First-principles data

Q: What does r²SCAN+U shifted to the HSE06 gap give for F₆MgMnSn (space group P312, no. 149)?
A: The n(0) is 1.61, the ion-clamped dielectric constant is 2.59, the index of refraction n for 589 nm light is 1.64, the birefringence in the long-wavelength limit is 0.003, the birefringence (λ = 589 nm) is 0.003 and the V_d is 32.

Task: estimate the r2SCAN result for BaO₄Ru (space group I4₁/a, no. 88).
Answer: crystal density 5.01 g/cm^3, energy relative to competing phases 8 meV per atom and atomization energy per atom 5.09 eV atom⁻¹

Q: What does r2SCAN give for Zr4Ti2In3C3 (space group C2/c)?
A: The orbital-resolved DOS at E_F for Zr 4d (eV⁻¹ per Zr atom) is 0.39, the orbital-resolved DOS at E_F for Ti 3d (eV⁻¹ per Ti atom) is 0.54, the orbital-resolved DOS at E_F for In 5s (eV⁻¹ per In atom) is 0.029, the orbital-resolved DOS at E_F for In 5p (eV⁻¹ per In atom) is 0.11 and the orbital-resolved DOS at E_F for C 2p (eV⁻¹ per C atom) is 0.026.

Task: estimate the r2SCAN result for YSiBO5 (space group P3121).
Answer: conduction-band effective mass parallel to the ab plane 3.2 mₑ and m_e*[001] 2.1 mₑ

Q: What does HISS give for the (100) facet of GaRh₂V (space group I4/mmm, no. 139) (d_slab = 3.9 Å)?
A: The magnetization M is 0.45 Bohr magnetons per atom.

Task: estimate the r2SCAN result for Pd₂PtSb (space group P4/mmm, no. 123).
Answer: main component V_zz of the EFG tensor at Pd -10.3 ×10²¹ V/m², palladium electric field gradient (EFG) asymmetry parameter 0.07, magnitude of the Pd quadrupole coupling constant 164 MHz, highest pure quadrupole resonance frequency of palladium 49.1 MHz, main component V_zz of the EFG tensor at Sb 1.84 ×10²¹ V/m² and antimony electric field gradient (EFG) asymmetry parameter 0.00

Task: estimate the r2SCAN result for Rb₂Zn(H₂P₂O₇)₂·2H₂O (space group P-1, no. 2).
Answer: electron–LO-phonon coupling constant α_e 3.35, electron-polaron binding energy E_b 184 meV, effective mass of the electron polaron 1.0 mₑ and average longitudinal optical (LO) phonon energy 52 meV

Q: What does r2SCAN give for CoHf3S6 (space group R-3)?
A: The ⟨q_Bader⟩(Co) is 0.74 e, the ⟨q_Bader⟩(Hf) is 2.11 e and the ⟨q_Bader⟩(S) is -1.18 e.